Computed values

Rh2TiMg (P4/mmm) was studied in r2SCAN, where its bare conduction-electron plasma energy Ep equals 2.78 eV, its minimum principal-axis bare plasma energy ħω_p,min equals 2.17 eV, its lowest bulk plasmon energy equals 12.47 eV, its solar energy absorption of an opaque layer equals 44 %, its VLT (10 nm film) equals 27 % and its width of the photon-energy range with hyperbolic dispersion equals 0.00 eV.
BeTe (F-43m) was studied in HSE06, where its largest principal value of the lattice thermal conductivity tensor at room temperature (HSE06, phonon BTE) equals 87.15 W/m·K.
Within PBEsol, the (10-11) facet of AuCaP (P63/mmc) is found to have a work function φ of 2.87 eV.
Within r2SCAN, CuPd3Ca3 (Cmcm) is found to have an average QTAIM charge of Ca of 1.35 e, an average QTAIM charge of Pd of -1.24 e and an average QTAIM charge of Cu of -0.32 e.
Pd9TaTi6 (P4/nmm) was studied in r2SCAN, where its theoretical density equals 9.49 g/cc, its energy relative to competing phases equals 8 meV/atom, its E_coh equals 5.13 eV per atom and its D(EF) equals 0.68 per eV per atom.
UCeNa2Te4 (P2/m) was studied in r2SCAN+rVV10, where its Ce 5d electron count per atom (filled states) equals 1.8, its Ce 4f electron count per atom (filled states) equals 1.2, its centre of gravity of the occupied Ce 4f states with respect to the top of the valence band equals -0.50 eV, its U 6d electron count per atom (filled states) equals 2.0, its U 5f electron count per atom (filled states) equals 3.2 and its centre of gravity of the occupied U 5f states with respect to the top of the valence band equals -0.23 eV.
PbSe2O6 (P21/c) was studied in r2SCAN with spin–orbit coupling, where its S (undoped, τ ∝ 1/DOS, 900 K) equals -1017 uV/K.
Within r2SCAN+U, Mn2Pt2O7 (Fd-3m) is found to have an optical dielectric constant (real part, 633 nm) of 4.2 and an imaginary dielectric function ε2(633 nm) of 3.7.
Within r2SCAN+rVV10 shifted to the HSE06 gap, C3H4N2S (Pbca) is found to have a RI (long-wavelength limit) of 1.86, an optical permittivity ε_opt of 3.45, a real part of the complex refractive index at 589 nm of 1.91, a long-wavelength birefringence of 0.094, an optical birefringence at 589 nm of 0.094 and an Abbe no. of 23.
SrCa2P (R-3m) was studied in r2SCAN+rVV10, where its total magnetic moment per atom equals 0.21 Bohr magnetons per atom.
Within MS-PBEl, CuPd2Pt (Cmmm) is found to have a formation energy from the elements of -0.11 eV per atom.
Hg2CuCsCl8 (P-1) was studied in r2SCAN+rVV10, where its Cu–Cl nearest-neighbor distance equals 2.17 Å, its Hg–Cl nearest-neighbor distance equals 2.31 Å and its Cs–Cl nearest-neighbor distance equals 3.44 Å.
MoNbCrO6 (C2/c) was studied in r2SCAN+U, where its average QTAIM charge of Cr equals 1.87 e, its average QTAIM charge of Nb equals 2.85 e, its average QTAIM charge of Mo equals 2.45 e and its average QTAIM charge of O equals -1.19 e.
Within r2SCAN, the (001) surface of Ca2ZrSi4O12 (P21/m) (ending in 2 O over 2 Zr and, on the other side, ending in O over 2 O) is found to have a mean surface excess energy per unit area of 1.47 J m-2, a position of filled surface states above the valence band edge of 0.70 eV, an energy of the lowest unoccupied surface state below the CBM of 0.51 eV and a mean tensile surface stress averaged over in-plane directions of 0.7 N/m.
tetragonal lutetium pyrogermanate was studied in r2SCAN (remark: signs depend on the cell's orientation), where its Pockels coefficient r41 equals 0.08 pm/V.
N-type conduction in scheelite-type potassium perrhenate was studied in r2SCAN with spin–orbit coupling, where its (S²σ/τ)_max at room temperature equals 5.9 ×10¹⁰ W/(m K² s), its (S²σ/τ)_max at T = 600 K equals 11 ×10¹⁰ W/(m K² s) and its (S²σ/τ)_max at T = 900 K equals 12 ×10¹⁰ W/(m K² s).
BaBiSe2O6Cl (Cmc21) was studied in r2SCAN, where its size of the Bi NMR quadrupolar coupling CQ equals 127 MHz, its Bi NQR frequency ν_NQR (highest line) equals 20.4 MHz, its principal EFG component Vzz at the Cl site equals 2.71 ×10²¹ V/m², its Cl quadrupolar asymmetry parameter ηQ equals 0.69, its size of the Cl NMR quadrupolar coupling CQ equals 5.35 MHz and its Cl NQR frequency ν_NQR (highest line) equals 2.88 MHz.
Ca2VI6 (P-31m) was studied in rVV10, where its bulk modulus B equals 17 GPa.
Within r2SCAN, the (110) surface of DyCr4Al8 (I4/mmm) (ending in half a plane of Cr over 2 Al) is found to have an E_surf of 1.78 J m-2.
Within r2SCAN shifted to the HSE06 gap, Cr2CoSe3S (Cm) is found to have a calculated offset of the absorption onset above the band gap of 0.11 eV, a photon energy hν at the 10 per micron onset of direct absorption of 1.78 eV, an α_dir(589 nm) of 21 per μm and an ideal solar conversion efficiency of a 0.5 micron thick PV cell without phonon-assisted absorption of 27.7 %.
Within r2SCAN, AuPtPd2Ba8 (P2/m) is found to have an Au 5d electron count per atom (filled states) of 9.8 and a normalized first moment of the occupied Au 5d projected density of states about EF of -4.90 eV.
Cu3Hf4Sb (I4/mmm) was studied in r2SCAN, where its formation energy from the elements equals -0.17 eV per atom.
Pb3Sn2Se2Te3 (R3m) was studied in r2SCAN, where its lowest ω_opt(Γ) (< 0 if imaginary) equals -31.10 1/cm.
Within r2SCAN, Mn2CoGe (P4/mmm) is found to have a C_abs/V of a small sphere in water (400–700 nm) of 15 μm²/μm³ and a C_abs/V of a small sphere in water (700–1350 nm) of 6.2 μm²/μm³.